[r2SCAN+rVV10 shifted to the HSE06 gap] SbAsSe₃ (space group #62): theoretical onset–gap separation (E_onset − E_gap) = 0.22 eV, direct optical absorption onset E_onset at 10 μm⁻¹ = 1.53 eV, direct contribution to the absorption coefficient at 589 nm = 40 per μm, ideal PCE at 0.5 μm absorber thickness (direct transitions only) = 25.1 %
[DFT (r2SCAN)] MgPd7Te2 (space group I4/mmm): PDOS(EF) of palladium 4d orbitals per eV per atom of Pd = 0.37, PDOS(EF) of tellurium 5s orbitals per eV per atom of Te = 0.022, PDOS(EF) of tellurium 5p orbitals per eV per atom of Te = 0.65
[DFT (r2SCAN)] Y₂NiGe₆ (space group #65): interband imaginary permittivity ε″ at 3 eV = 15, interband imaginary permittivity ε″ at 5 eV = 9.6
[DFT (r2SCAN)] Y₃MgSn₂ (space group #11) (remark: the magnetic order is undecided): maximum local magnetic moment = 0.23 Bohr magnetons, μ_0M_s = 0.08 T, spin polarization ratio at the Fermi energy (absolute value) = 54 %, lowest energy among non-FM spin configurations, referenced to FM = 1 meV per magnetic atom
[DFT (r2SCAN)] K₄RaU₃O₁₂ (space group #166): energy above the ground-state hull = 4 meV/atom, cohesive energy of the solid = 5.78 eV/atom, mass density = 6.25 g/cm³, SOC-corrected formation energy = -3.042 eV/atom
[DFT (r2SCAN)] Sr₂IrAl₃ (space group #194): Drude plasma frequency = 3.18 eV, vF,rms = 4.06 ×10⁵ m/s, figure of merit ρ0λ = 20.9 ×10⁻¹⁶ Ω m², smallest principal plasma frequency = 2.66 eV, max. plasma freq. = 3.40 eV, best-axis ρλ = 18.1 ×10⁻¹⁶ Ω m²
[hybrid DFT (HSE06)] beta-silicon nitride (space group #176), O interstitial next to Mg substituting for Si (remark: Mg_Si–O_i(+1) can rearrange into a lower defect; Mg_Si–O_i can rearrange into a lower defect): binding energy Eb for Fermi energy at the valence band edge (positive if bound) = 1.62 eV
[DFT (r2SCAN)] Sc₃MoN₄ (space group #12): mass density = 5.44 g/cm³, ΔE vs. competing phases = 11 meV/atom, cohesive energy of the solid = 6.38 eV/atom
[DFT (r2SCAN)] Ta₂MoN (space group #31): ΔEf = -0.70 eV/atom
[r2SCAN + spin-orbit coupling] MgZn₂F₆ (space group #162), p-type carriers: Seebeck coefficient at 600 K and a carrier concentration of 1e+18 cm⁻³ = 831 μV/K, Seebeck coefficient at 600 K and a carrier concentration of 1e+19 cm⁻³ = 633 μV/K, Seebeck coefficient at 600 K and a carrier concentration of 1e+20 cm⁻³ = 436 μV/K, Seebeck coefficient at 600 K and a carrier concentration of 1e+21 cm⁻³ = 245 μV/K
[r2SCAN and r2SCAN+rVV10] SrAg₂SnSeS₃ (space group #1): highest longitudinal-optic (LO) polar mode frequency = 370 cm^-1
[DFT (r2SCAN)] K3Hg(NO2)4(NO3) (space group Pnma): ΔE(VB1–VB2) = 0.00 eV